* Y2OS2 (space group No. 14), sulfur vacancy, Wyckoff site 4e at 0.42, 0.22, 0.47, growth conditions giving the lowest defect formation energy: r2SCAN with HSE06 band edges (remark: further charges may be stable) formation energy (EF = Eg/2) 0.53 eV
* NiPdPtGa (space group No. 216): DFT (r2SCAN) wavelength of the reflectance dip 580 nm, reflectance at the dip 44 %